Simulation summary

* HgAu2Rb8O (#2): r2SCAN distance between the nearest rubidium and oxygen atoms 2.74 Å, shortest Au–Au distance 2.85 Å, distance between the nearest rubidium and mercury atoms 3.48 Å, distance between the nearest rubidium and gold atoms 3.53 Å